Calculated properties

| crystal | space group | system | functional | remark | incompressibility [GPa] |
|---|---|---|---|---|---|
| C8H10BaN2O7 | C2/c | - | r²SCAN+rVV10 | - | 33 |
| ScFe2Pt9 | P4/mmm | - | r²SCAN | - | 238 |
| LaYPd4 | Cmcm | - | r²SCAN | - | 104 |
| HfTi2Zn9 | R-3m | - | r²SCAN | - | 118 |
| PrRh2B2C | I4/mmm | - | r²SCAN | - | 204 |
| MgInRhO4 | P4122 | - | r²SCAN | - | 177 |
| TiTaRhAu | P4mm | - | r²SCAN | - | 190 |
| NbRu3Ge2 | P4/mmm | - | r²SCAN | - | 243 |
| Y4RhCu3 | Pmm2 | - | r²SCAN | - | 77 |
| CsRbNiH4 | I-4m2 | - | PET-OMat-S (machine-learned potential) | - | 13 |
| AgSO3 | P21/m | - | SevenNet-0 (machine-learned potential) | doubtful: it relaxed to a cell whose proportions differ from the given one's by over 8% | 36 |
| HfV2N2 | Immm | on the lattice of HfTi2N2 | GGA-PBEsol | - | 166 |
| Li6AsBi | P-6m2 | - | LDA | - | 33 |
| In2SbTe3 | Immm | - | r²SCAN+rVV10 | - | 46 |
| Sr3Ga4Al7 | C2/m | - | r²SCAN | - | 57 |
| Sc5S2 | C2/c | - | r²SCAN | - | 76 |
| CuGa2AsS2 | I-4m2 | - | r²SCAN | - | 80 |
| NbFeSb | F-43m | - | PET-OMAD, Reuss's bound at 300 K, on a structure that the potential relaxed and DFT didn't | - | 161 |
| Ti2V3Mo | R-3m | - | GGA-PBEsol | - | 174 |
| Co3NiCu2 | Amm2 | - | EAM (force field) | - | 162 |
| Ba8IrAg2Au | P2/m | - | r²SCAN | - | 16 |
| Al2B3N5 | Imm2 | - | PET-OMAD-S (machine-learned potential) | - | 279 |
| MnFe3Te4 | Cm | - | r²SCAN | - | 27 |
| Li4Ni3Ti3Sb2O16 | C2/m | - | r²SCAN+U | - | 123 |
| PbCoS2 | P4/nmm | - | PET-OMat-S (machine-learned potential) | - | 61 |
| Hf6NiPt | Pm-3 | - | PET-OMat-S (machine-learned potential) | - | 123 |
| La2SnO2 | I4/mmm | - | r²SCAN | - | 57 |
| La2ZnPtO6 | P21/c | - | GGA-PBEsol | - | 166 |
| Sc2HfRu2 | P-3m1 | - | HSE | - | 122 |
| AcSCl | P21/c | - | r²SCAN+rVV10 | - | 35 |
| ScMnB4 | Pbam | - | r²SCAN | - | 219 |
| AgTaP2O6(P2O7) | P212121 | - | r²SCAN | - | 36 |